Calculated properties

RhTe2 in C2/m / r²SCAN / total spin moment 0.00 μB per formula unit
Sm2Rh2Cu in Immm, no. 71 / r2SCAN+rVV10 (remark: 4f moments left out) / total spin moment 0.00 μB/formula unit
LiFeN in Pmn21 / r²SCAN / total magnetic moment 0.00 μB/formula unit
Ba2TaMnO6 in Fm-3m, no. 225 / r2SCAN+rVV10 (remark: not the ground state) / total spin moment per formula unit 4.0 μB